Na3Ga3SiSe8 (P422, #89) by r2SCAN+rVV10 → unit cell volume 736.5 Å³, number of atoms in the cell 30
tetragonal AgO by r²SCAN → unit cell volume 430.1 Å³, number of atoms in the cell 32
ordered Zr0.5Hf0.5N (P4/mmm, #123) by GGA-PBEsol → unit cell volume (4 atoms) 46.25 Å³
YbIn2O(BO3)2 (C2, #5) by r²SCAN → unit cell volume (24 atoms) 348.7 Å³